Computed values

YAg2 in I4/mmm | DFT (r2SCAN) | ħω_p 4.62 eV | RMS Fermi velocity 6.78 ×10⁵ m/s | resistivity–mean free path product (ρλ) 16.5 ×10⁻¹⁶ Ω m² | lowest Drude plasma frequency 4.37 eV | maximum Drude plasma frequency 4.74 eV | ρλ product along the best axis 16.0 ×10⁻¹⁶ Ω m²
cubic NbC (100)/orthorhombic Rb2S3 (110) | r²SCAN+rVV10 | minimum distance across the interface d_min 2.68 Å | interface dipole 1.15 eV
BiNiSe in Pmn21 | DFT (r2SCAN) | Ni spin moment magnitude (with SOC) 0.44 μB | net spin magnetisation including spin-orbit coupling 0.49 μB per formula unit
SrCaMgAs2 in Cmc21 | the RPA on formation and cohesion (on r²SCAN's orbitals) | cohesive energy E_coh from ACFDT-RPA 3.26 eV/atom | formation energy in the random phase approximation -1.24 eV/atom
RbKPuCl6 in Cc | r²SCAN+U | avg. Bader vol. (Rb) 29.0 Å³ | avg. Bader vol. (K) 23.5 Å³ | avg. Bader vol. (Pu) 17.9 Å³ | avg. Bader vol. (Cl) 34.5 Å³
CuS2F in C2221, holes in the valence band | r²SCAN with spin–orbit coupling (remark: The undoped crystal's own electrons and holes change the coefficient by 10 μV/K or more up to 10²¹ per cm³ at 300 K, up to 10²¹ at 600 K and up to 10²¹ at 900 K, and the second set's often at heavier doping and lower temperature too. Those values, of which some even have their sign reversed, hang on the overlap, and on giving electrons and holes the same relaxation time. r2SCAN can close a real gap. HSE06 gives these bands no gap) | S (900 K, doping 1e+18 cm⁻³) -12 μV/K | S (900 K, doping 1e+19 cm⁻³) -12 μV/K | S (900 K, doping 1e+20 cm⁻³) -12 μV/K | S (900 K, doping 1e+21 cm⁻³) -6 μV/K
Sn3TiS7Te in P3m1 | r²SCAN+D3(BJ) | electronic density of states near the Fermi level (within about 0.4 eV) 0.177 states/eV per atom | G_VRH 22.12 GPa | Young's modulus E in the Hill approximation 54.88 GPa | elastic constant C11 128.1 GPa | elastic constant C12 34.79 GPa | elastic constant C13 10.73 GPa
RhAg2F8(100) surface in C2/m, 9.6 Å film | DFT (LDA) | calculated bandgap 0.00 eV
MgZn2-type DyTc2 | DFT (r2SCAN) | width of the hyperbolic frequency range 0.00 eV | mean ε2 over 800–2500 nm (interband only, no Drude term) 68
AgIrS2 in P2/c, Ir-193 Mossbauer data | DFT (r2SCAN) | isomer shift at Ir nuclei with respect to a metallic Ir absorber -0.53 mm/s
Au8ZnGa2 in P-1 | DFT (r2SCAN) | distance between the nearest gold and gallium atoms 2.57 Å | distance between the nearest gold and zinc atoms 2.74 Å
BaCdGe in P63/mmc, holes in the valence band | r²SCAN with spin–orbit coupling (remark: The undoped crystal's own electrons and holes change the coefficient by 10 μV/K or more up to 10²⁰ per cm³ at 300 K, up to 10²⁰ at 600 K and up to 10²⁰ at 900 K, and the second set's often at heavier doping and lower temperature too. Those values, of which some even have their sign reversed, hang on the overlap, and on giving electrons and holes the same relaxation time. r2SCAN can close a real gap. HSE06 gives these bands no gap) | (PF/τ)_max (300 K) 2.1 ×10¹⁰ W/(m K² s) | (PF/τ)_max (600 K) 6.0 ×10¹⁰ W/(m K² s) | (PF/τ)_max (900 K) 16 ×10¹⁰ W/(m K² s)
Ga3O3(PO4) in R3m, S on O's site, site 9b at 0.21 0.79 0.77, in the growth that favours it most | r²SCAN with HSE06 band edges (remark: further charges may be stable) | defect formation energy at the valence band maximum (q = +4) -4.25 eV | defect formation energy at the valence band maximum (q = +3) -2.71 eV | defect formation energy at the valence band maximum (q = +2) -1.99 eV | defect formation energy at the valence band maximum (q = 0) 1.50 eV
Sn4GeSe5 in I4 | r²SCAN+rVV10 | avg. Bader vol. (Sn) 23.5 Å³ | avg. Bader vol. (Ge) 19.9 Å³ | avg. Bader vol. (Se) 29.6 Å³
Na2CuV2O4F6·2H2O in P21/c | hybrid DFT (HSE06) | max abs(m) in Cu atomic spheres 0.78 μB
Ba3RuO6(110) surface in C2/m, terminated by a half layer of O, with Ba beneath | DFT (r2SCAN) | average surface energy of the two slab faces 0.72 J m⁻² | average isotropic surface stress (positive = tensile) 1.8 N/m
Sr3Au2Zn2Sb4 in P-3m1 | r²SCAN+rVV10 | ε′(633 nm) 25 | imaginary dielectric function ε_2(633 nm) 11
FeCO3 (iron(II) carbonate) in C2/c | r²SCAN+U shifted to the HSE06 gap | index of refraction at 589 nm for light polarized perpendicular to the ab-plane 1.67 | refractive index n along [010] at λ = 589 nm 1.90 | n (E ∥ a, λ = 589 nm) 1.91 [experiment: FeCO3 (siderite, R-3c): refractive index 1.875 (at 589 nm, in the basal plane, natural mineral)]
FeTi3(PO4)6 in R3 | r²SCAN+U | Fe 3d PDOS per atom integrated over occupied states 5.6 | centre of gravity of the occupied Fe 3d states with respect to the top of the valence band -5.43 eV | Ti 3d PDOS per atom integrated over occupied states 1.9 | centre of gravity of the occupied Ti 3d states with respect to the top of the valence band -3.95 eV | P 3p PDOS per atom integrated over occupied states 1.0 | centre of gravity of the occupied P 3p states with respect to the top of the valence band -5.04 eV
Ag2CuF4 in Cmce, +1% biaxial strain in the (001) plane, other dimensions held | DFT-PBEsol | reciprocal of the direction-averaged inverse hole effective mass 1.618 m_0 | maximum local spin moment 0.642 μB | strain energy E_s 0.666 meV/atom | avg. in-plane stress (+ = tension) 1.309 GPa
Ca8Au2Al in C2/m | DFT (r2SCAN) | Im ε_inter at ħω = 3 eV 3.4 | Im ε_inter at ħω = 5 eV 3.7
Y5Ir4In in P4/mmm | DFT (r2SCAN) (remark: doubtful) | electronic density of states near the Fermi level (within about 0.2 eV) 0.414 states/eV per atom
MgY2GeO6 in R-3 | r²SCAN+rVV10 | formation energy per atom -3.17 eV/atom
Ca6AgIn5 in P2/m | DFT (r2SCAN) | modulus of rigidity 21.5 GPa | tensile modulus 54.3 GPa | Poisson's ratio (μ) 0.26 | ρ_calc 4.60 g/cm³ | bulk modulus −V(∂P/∂V) 38.4 GPa | A_U 2.7